{"compound": "ZnAl2SiAs4", "space_group": "I-4", "method": "HSE06", "net moment [μB/formula unit]": 0.00}
{"compound": "Mn2AlSi", "space_group": "I4/mmm", "method": "r²SCAN", "net moment [μB/formula unit]": 0.00}
{"compound": "Cu2Sb-type manganese aluminum germanide", "space_group": "P4/nmm", "method": "r²SCAN", "net moment [μB/formula unit]": 2.39}
{"compound": "LaTiSbO6", "space_group": "P312", "method": "PBE", "net moment [μB/formula unit]": 0.00}
{"compound": "magnesium boronitride (Mg3BN3)", "space_group": "P6_3/mmc", "method": "HSE06", "net moment [μB/formula unit]": 0.00}
{"compound": "La3Hf5Be12", "space_group": "R-3m", "method": "r²SCAN", "net moment [μB/formula unit]": 0.56}
{"compound": "Sr2LaVO6", "space_group": "Cmc2_1", "method": "PBE", "net moment [μB/formula unit]": 0.00}
{"compound": "CoNiSiP", "space_group": "Pmc2_1", "method": "r²SCAN", "net moment [μB/formula unit]": 0.00}